Calculated properties

Compound; Space group; Theory; Remark; Result
Ba5 Bi1 F21 Mo4 O8; P1; HSE06; -; "calculated minimum direct band gap 4.73 eV; calculated fundamental gap including spin–orbit effects 4.69 eV"
La1 Mg3 Ni2; C2/m; r2SCAN; -; "La-5d N(EF) per eV per La atom 0.78; La-4f N(EF) per eV per La atom 0.083; Ni-3d N(EF) per eV per Ni atom 0.37"
Cd9 Mg11 Ni4; Cmmm; r2SCAN; -; volume 18.6 Å3/atom
Fe5 Rh1; C2/m; MACE-MPA-0 (machine-learned potential); without LO-TO splitting; ω_max(Γ) 256 cm-1
Pnnm RuSb2(010) on P63/mmc MoSe2(0001); -; r2SCAN+rVV10; -; "ideal work of separation (W_sep) 0.35 J m⁻²; shortest interfacial contact distance 3.52 Å; interfacial dipole -0.04 eV"
Cu1 Eu1 F1 Te1; P4/nmm; r2SCAN; -; "principal component of the electric field gradient at the europium site 5.44 ×10²¹ V/m²; asymmetry parameter of the electric field gradient at Eu 0.00; Eu NQCC (absolute value) 119 MHz; Eu NQR frequency ν_NQR (highest line) 35.6 MHz; principal component of the electric field gradient at the copper site -0.49 ×10²¹ V/m²; asymmetry parameter of the electric field gradient at Cu 0.00"
ScNi2Al; Fm-3m; r2SCAN; -; "unscreened intraband plasma energy 5.41 eV; lowest plasmon energy 15.53 eV; percentage of solar radiation absorbed by an opaque slab 41 %; VLT (10 nm film) 37 %; average interband ε₂ between 800 and 2500 nm 27"
Au1 Cu1 Y2; P2_1/m; r2SCAN; -; "reflectivity at 450 nm 43 %; reflectivity at 550 nm 60 %; reflectivity at 633 nm 63 %; reflectivity at 650 nm 64 %"